Computed values

Compound & Space group & Theory & Unit-cell volume (16 atoms) [Å³] \\
\hline
InGaAs$_{2}$ & Cm, #8 & PBEsol & 405.5 \\